Computed values

According to PBEsol+DMFT, monoclinic Al1 Se4 V1 (P2/m, no. 10) has a γel of 10.248 mJ/(mol K²).

At the PBEsol+DMFT level, Hf2FeIr (P4/mmm) shows a γel of 22.820 mJ/(mol K²).

According to PBEsol+DMFT, TiNi8 (I4/mmm) has a γel of 63.144 mJ/(mol K²).

At the PBEsol+DMFT level, CoPt2Cu3 (Pmmm) (+1.5% biaxial strain in the (001) plane, other dimensions held) shows a γel of 58.452 mJ/(mol K²).

As measured, CrB2 (P6/mmm) has a Sommerfeld coefficient of 13.59 mJ/(mol K²). According to PBEsol+DMFT, AlB2-type chromium diboride (CrB2) has a γel of 18.228 mJ/(mol K²).

At the PBEsol+DMFT level, TaTiCo4Al4 (Cmmm) shows a γel of 90.69 mJ/(mol K²).

At the PBEsol+DMFT level, trigonal Al4 Fe7 Sn1 (P-3m1, no. 164) shows a γel of 125.2 mJ/(mol K²).

According to PBEsol+DMFT, tetragonal Au1 Pt1 Ti1(001) surface (P4/nmm, no. 129) (8.5 Å thick layer) has a γel of 10.332 mJ/(mol K²).

At the PBEsol+DMFT level, Zr3Rh2AuAl3 (P-62m) shows a γel of 6.111 mJ/(mol K²).

At the PBEsol+DMFT level, NbRhSb (F-43m) shows a γel of 16.419 mJ/(mol K²).

According to PBEsol+DMFT, Ti2Se (P63/mmc) has a γel of 5.217 mJ/(mol K²).

According to PBEsol+DMFT, Mn2Fe3Co5 (P4/mmm) has a γel of 94.61 mJ/(mol K²).

According to PBEsol+DMFT, YCu2O4 (I41/a) has a γel of 18.781 mJ/(mol K²).

At the PBEsol+DMFT level, monoclinic Co5 Ni2 Ru3 (Cm, no. 8) shows a γel of 88.13 mJ/(mol K²).

At the PBEsol+DMFT level, CrB-type vanadium monoboride (VB) ([010] axis strained uniaxially by -4.5%) shows a γel of 1.592 mJ/(mol K²).

Measurements on unstrained V2AlC (MAX phase, P63/mmc) find a Sommerfeld coefficient of 9.08 mJ/(mol K²) (low-temperature heat capacity). At the PBEsol+DMFT level, 211 MAX phase vanadium aluminum carbide (V2AlC) ([11-20] axis strained uniaxially by -2%) shows a γel of 7.276 mJ/(mol K²).

At the PBEsol+DMFT level, orthorhombic N1 Sc2 Ti1 (Immm, no. 71) (at the lattice parameters of Sc2ZrN) shows a γel of 11.408 mJ/(mol K²).

According to PBEsol+DMFT, a slab model of the (100) surface of N3 V4 (ca. 8 Å thick, outermost vanadium exchanged for chromium) has a γel of 27.601 mJ/(mol K²).

According to PBEsol+DMFT, a slab model of the (10-10) surface of As2 Cu1 Zr6 (about 13 Å thick, orientation given in the ordered crystal's axes, with niobium in place of the outermost zirconium) has a γel of 37.143 mJ/(mol K²).

According to PBEsol+DMFT, CuCN2 (Cmcm) has a γel of 4.736 mJ/(mol K²).

According to PBEsol+DMFT, Mg3Y3RhAgAu (P-6) has a γel of 19.089 mJ/(mol K²).

According to PBEsol+DMFT, tetragonal Mo1 Nb4 V4 (I4/mmm, no. 139) has a γel of 37.359 mJ/(mol K²).

At the PBEsol+DMFT level, rhombohedral S6 Se2 Ti1 W3 (R-3m, no. 166) shows a γel of 15.46 mJ/(mol K²).

At the PBEsol+DMFT level, PdSe (P63/mmc) shows a γel of 2.198 mJ/(mol K²).